DFT results

## Mn3Al2Si3O12 [Ia-3d]
r²SCAN+U results
Curie–Weiss temperature: -17 K

## cubic LaRh₂(110)/cubic InAs(110)
r²SCAN+rVV10 results
remark: this method failed a lab check: work of separation
ideal work of separation: 2.17 J/m²

## LiPbP [P4/nmm]
DFT-PBEsol results
remark: doubtful
300 K lattice thermal conductivity (LTC) transverse to the c axis: 1.526 W/mK

## Zr3Pt4Sb4 [I-42m], neutral Sb vacancy (8-fold site), 33-atom cell
optB88-vdW results
calculated HOMO-LUMO energy gap ΔEHL: 0.000 eV

## PdIrLa₂Ge₄ [Amm2, #38]
DFT-r2SCAN results
La 5d PDOS at EF (states/eV/La atom): 0.56
La 4f PDOS at EF (states/eV/La atom): 0.089
Ir 5d PDOS at EF (states/eV/Ir atom): 0.44
Pd 4d PDOS at EF (states/eV/Pd atom): 0.31
Ge 4s PDOS at EF (states/eV/Ge atom): 0.069
Ge 4p PDOS at EF (states/eV/Ge atom): 0.33

## AlGaIn₂O₆ [Cm, #8], biaxially strained by +1% in the (010) plane
mBJ results
conduction-band effective mass: 0.35 m0

## CeLi₈O₆ [R3̄, #148], holes
HSE06 with spin–orbit coupling results
Seebeck coefficient at 600 K and a carrier concentration of 1e+18 cm⁻³: 812 uV/K
Seebeck coefficient at 600 K and a carrier concentration of 1e+19 cm⁻³: 613 uV/K
Seebeck coefficient at 600 K and a carrier concentration of 1e+20 cm⁻³: 415 uV/K
Seebeck coefficient at 600 K and a carrier concentration of 1e+21 cm⁻³: 217 uV/K

## Rh₅NiV₂ [I4/mmm, #139]
DFT-r2SCAN results
imaginary dielectric function ε2 (interband only) at 0.5 eV: 66
imaginary dielectric function ε2 (interband only) at 0.75 eV: 69
imaginary dielectric function ε2 (interband only) at 1 eV: 84
imaginary dielectric function ε2 (interband only) at 1.25 eV: 78
imaginary dielectric function ε2 (interband only) at 1.5 eV: 69
imaginary dielectric function ε2 (interband only) at 2 eV: 60

## insoluble anhydrite (calcium sulphate)
r²SCAN+rVV10 results
mass per unit volume: 3.02 g cm⁻³
energy above the convex hull of competing phases: -272 meV per atom
atomisation energy per atom: 5.23 eV atom⁻¹
experiment: density 3 g/cm³ (anhydrite), cohesive energy 2887.8 kJ/mol (298 K, enthalpy of atomisation at 298.15 K)

## AgTaHf₂ [P4/mmm, #123]
DFT-r2SCAN results
CIE L*: 84
CIE a*: 0.00
b* value: 6
CIELAB chroma C*: 6

## MoTa₂Te₆ [C2/m, #12]
r²SCAN+rVV10 results
B0: 37 GPa

## Ga₆Mg₂Y [P6/mmm, #191]
DFT-r2SCAN results
B0: 62 GPa

## zinc-blende ZnS [F4̄3m, #216]
r²SCAN shifted to the HSE06 gap results
absorption threshold for vertical transitions at α = 10 μm⁻¹: 4.54 eV
α at 589 nm (direct transitions only): 0.00 per μm
ideal solar cell efficiency η (thickness L = 0.5 μm, direct absorption): 1.7 %

## VKCl₄ [I4̄, #82]
DFT-HSE06 results
calculated min. direct gap: 3.54 eV

## HfMoNb [P3m1]
DFT-PBEsol results
remark: without LO-TO splitting
highest phonon wavenumber at q = 0 (without LO–TO splitting): 198 cm-1

## BaSi₆ON₈ [Imm2, #44], 600 K
DFT-r2SCAN results
median mean free path of heat-carrying phonons: 7.2 nm
thermal-conductivity-weighted median phonon group velocity: 3.6 km/s
median relaxation time τ of the heat carriers: 2.2 ps

## PdTeSe [P3m1, #156]
DFT-PBEsol results
average volume per atom: 21 Å³/atom

## SrLiRbI₄ [P2₁/m, #11]
r²SCAN+rVV10 results
main component Vzz of the EFG tensor at Rb: -2.02 ×10²¹ V/m²
EFG asymmetry parameter η at the Rb site: 0.36
magnitude of the Rb quadrupole coupling constant: 6.53 MHz
highest Rb NQR frequency: 3.33 MHz
main component Vzz of the EFG tensor at Li: -0.026 ×10²¹ V/m²
EFG asymmetry parameter η at the Li site: 0.51

## In₂Tl₃CsI₆ [C2/m, #12]
r²SCAN+rVV10 results
main component Vzz of the EFG tensor at Cs: -2.88 ×10²¹ V/m²
EFG asymmetry parameter η at the Cs site: 0.23
magnitude of the Cs quadrupole coupling constant: 0.238 MHz
highest Cs NQR frequency: 0.051 MHz
main component Vzz of the EFG tensor at In: -1.24 ×10²¹ V/m²
EFG asymmetry parameter η at the In site: 0.06

## In₂Cs₈O₇ [P2₁/c, #14]
r²SCAN+rVV10 results
single-crystal elastic constant C11: 68.1 GPa
single-crystal elastic constant C12: 24.2 GPa
single-crystal elastic constant C13: 21.4 GPa
single-crystal elastic constant C22: 57.1 GPa
single-crystal elastic constant C23: 24.6 GPa
single-crystal elastic constant C33: 48.9 GPa

## VK₄P₂S₉ [Pna2₁, #33]
r²SCAN+rVV10 results
net magnetic moment μ: 0.1 μB per atom

## Ba2GaSe [P21/m]
DFT-PBEsol results
calculated Eg: 0.0 eV

## chalcopyrite-type ZGP
DFT-PBE results
static dielectric constant ε0: 14
experiment: static permittivity 11.48 (chalcopyrite)

## CaCs₂H₄ [I4/mmm, #139]
DFT-r2SCAN results
magnitude of the Ca quadrupole coupling constant: 0.925 MHz
highest Ca NQR frequency: 0.198 MHz